| crystal | space group | theory | remark | result | lab value |
|---|---|---|---|---|---|
| Gd2Fe2CP2 | C2/m | DFT-r2SCAN | - | maximum local moment m_max 6.99 Bohr magnetons; saturation magnetization 0.00 T; absolute value of the spin polarization at EF 0.00 %; energy of the lowest non-ferromagnetic order relative to the ferromagnetic state -43 meV per magnetic atom | - |
| FeInReO6 | #113 | DFT-r2SCAN | - | maximum local moment m_max 3.78 Bohr magnetons; saturation magnetization 0.00 T; energy of the lowest non-ferromagnetic order relative to the ferromagnetic state -6 meV per magnetic atom | - |
| Fe2P-type Mn2P | #189 | DFT-r2SCAN | the magnetic order is undecided | maximum local moment m_max 3.47 Bohr magnetons; saturation magnetization 1.29 T; absolute value of the spin polarization at EF 33 %; energy of the lowest non-ferromagnetic order relative to the ferromagnetic state -26 meV per magnetic atom | ordered moment 1.68 μB (hexagonal, for Mn, 4.2 K, Mn II site) |
| PtWCl6 | #2 | r2SCAN+rVV10 | - | maximum local moment m_max 1.07 Bohr magnetons; saturation magnetization 0.00 T; energy of the lowest non-ferromagnetic order relative to the ferromagnetic state -8 meV per magnetic atom | - |